Compound, Symmetry, System, Theory, Remark, Result
tetragonal Ta2NbPt intermetallic, "P4_2/mmc, #131", -, DFT-r2SCAN, -, volume-normalized absorption cross section of a small nanosphere in water (400–700 nm) 9.5 μm²/μm³; volume-normalized absorption cross section of a small nanosphere in water (700–1350 nm) 3.3 μm²/μm³
Ti3SiC2(0001) on Nb2O5(100), -, -, r2SCAN+rVV10, -, shortest interatomic distance across the interface 1.93 Å; interface dipole barrier -0.17 eV
orthorhombic Na2PdS2 (sodium palladium sulfide), "Cmc2_1, #36", -, r2SCAN+rVV10, -, "r2SCAN phonon thermal conductivity in the a direction at 300 K from Boltzmann transport theory 6.04 W/m-K; b-axis κl at T = 300 K obtained by solving the BTE with the r²SCAN functional 1.32 W/m-K; lattice thermal conductivity along the c axis at 300 K (BTE, r2SCAN) 1.24 W/m-K; cutoff MFP giving half of the total lattice thermal conductivity at 300 K by the BTE with the r2SCAN meta-GGA 10.3 nm; direction-averaged phonon thermal conductivity of the isotopically pure crystal at 300 K from the Boltzmann transport equation with r2SCAN 2.89 W/m-K; τ_4ph⁻¹/τ_tot⁻¹ for heat-carrying modes (r2SCAN-BTE, T = 300 K) 14.0 %"
cubic ScRhSb (scandium rhodium antimonide), "F-43m, #216", -, RPBE, +0.20 eV and −0.55 eV on other faces, energy of nitrogen adsorption with the revised Perdew–Burke–Ernzerhof (RPBE) functional 0.05 eV
triclinic Eu2MgNpO6 (europium magnesium neptunium oxide), "P-1, #2", -, DFT-r2SCAN, -, D(EF) with spin-orbit interaction 0.95 per eV per atom
Sc4CoAg3, P4/mmm, +1.2% uniaxial strain along [001], DFT-PBEsol, -, strain averaged over the two transverse directions -0.533 %
amorphous silicon barium oxynitride (Si0.63Ba0.37O0.636N0.662), -, -, r2SCAN+rVV10, a learned potential made the glass; this method failed its lab check; its conductivities tend to be low, harmonic Allen-Feldman heat conductivity at 300 K 0.561 W/m-K; heat diffusivity at 300 K 0.317 mm²/s
ML ZrS2/Pb(110) interface, -, -, r2SCAN+rVV10, -, ideal work of separation (unrelaxed) 0.539 J/m²; interlayer distance 2.77 Å; contact work function 3.75 eV; VL shift on addition of the two-dimensional layer 1.50 eV
hexagonal FeCoAs (iron cobalt arsenide), "P-62m, #189", "(0001) face, terminated by Co3As2 over Fe3As and, on the other side, terminated by Fe3As over Co3As2", DFT-r2SCAN, -, avg. surface energy γs 1.50 J/m²; directionally averaged mean tensile surface stress f 0.8 N/m
Ge5Si11, Cm, "Sb on Ge's site, site 2a at 0.87 0 0.06", DFT-HSE06, -, ε(0/1+) − Ev 1.02 eV; Ec − ε(0/1+) 0.03 eV
cubic Ni3SnN (nickel tin nitride), "Pm-3m, #221", -, DFT-PBEsol, -, calculated VBM–CBM gap 0.0 eV
rhombohedral MgSi2P2Cl2(01-18) slab, "R-3m, #166", -, r2SCAN+rVV10, -, surface energy 0.6 J/m²
monoclinic SrTa2V2O11 (strontium tantalum vanadium oxide), "Cm, #8", -, r2SCAN shifted to the HSE06 gap, -, long-wavelength refractive index 2.02; high-frequency relative permittivity 4.10; index of refraction n for 589 nm light 2.09; optical anisotropy Δn in the long-wavelength limit 0.008; birefringence at a wavelength of 589 nm 0.005; V-number 23
CsMnPaSe4, P21/m, -, r2SCAN+rVV10, -, enthalpy of formation -1.4 eV per atom
hexagonal gallium nitride, -, Be–Mg complex (BeGa–MgGa), DFT-r2SCAN, -, pairing energy for Be_Ga (q = 0) + Mg_Ga (q = -1) -> (Be_Ga–Mg_Ga) (q = -1) (> 0 is attractive) 0.20 eV; pairing energy for Be_Ga (q = -1) + Mg_Ga (q = -1) -> (Be_Ga–Mg_Ga) (q = -2) (> 0 is attractive) -0.44 eV
triclinic C12H2AgBr2N4, "P-1, #2", -, r2SCAN+rVV10, -, second-order elastic constant C44 20.4 GPa; second-order elastic constant C55 5.0 GPa; second-order elastic constant C66 8.7 GPa; second-order elastic constant C14 -0.4 GPa; second-order elastic constant C15 -2.8 GPa; second-order elastic constant C16 0.2 GPa
orthorhombic V12FeSi3 (vanadium iron silicide), "Pmmm, #47", -, DFT-r2SCAN, "metallic, and in good metals electrons carry most of the heat", B/G 1.97; P-wave velocity VP 7.34 km/s; transverse wave speed cT 4.04 km/s; average elastic wave velocity vm 4.50 km/s; θD 575 K; minimum lattice thermal conductivity 1.6 W/m-K
antiperovskite tetracobalt nitride, -, -, DFT-r2SCAN, -, reflectivity (450 nm) 42 %; reflectivity (550 nm) 50 %; reflectivity (633 nm) 57 %; reflectivity (650 nm) 56 %
monoclinic Na4Pt3TiO8 (sodium platinum titanium oxide), "C2/m, #12", "Cl substituting for O (ClO), Wyckoff position 8j (0.04, 0.26, 0.32), chemical potential limit giving the lowest defect formation energy", r2SCAN with HSE06 band edges, -, formation energy (EF = Eg/2) 2.69 eV
monoclinic C4H6Cl2CuN2O2, "Pc, #7", -, r2SCAN+rVV10, -, distance to the convex hull 159 meV/atom; cohesive energy 4.43 eV per atom; density ρ 2.30 g cm⁻³
tetragonal GdTl intermetallic, "P4/mmm, #123", -, DFT-r2SCAN, -, density of states at the Fermi level 0.62 per eV per atom
zeta-Cu10Sn3, "P6_3/m, #176", -, HSEsol, -, DOS near EF (about ±0.4 eV) 0.172 states/eV per atom
trigonal CaPbAl4Si4O16, "P-3, #147", -, r2SCAN+rVV10, -, B0 108 GPa
NiTeS, P3m1, -, r2SCAN+rVV10, -, "ε″ (interband, 0.5 eV) 39; ε″ (interband, 0.75 eV) 46; ε″ (interband, 1 eV) 36; ε″ (interband, 1.25 eV) 31; ε″ (interband, 1.5 eV) 35; ε″ (interband, 2 eV) 28"